Simulation summary

| Crystal | Space group | Method | Result |
|---|---|---|---|
| triclinic C22H19NOSe | P1 | r2SCAN+rVV10 | average QTAIM charge of C 0.06 e; average QTAIM charge of H 0.06 e; average QTAIM charge of O -1.18 e; average QTAIM charge of N -1.24 e; average QTAIM charge of Se -0.06 e |
| tetragonal Sc4Cu3Ga16 | P4/mmm | r²SCAN | average QTAIM charge of Sc 1.46 e; average QTAIM charge of Cu -0.36 e; average QTAIM charge of Ga -0.30 e |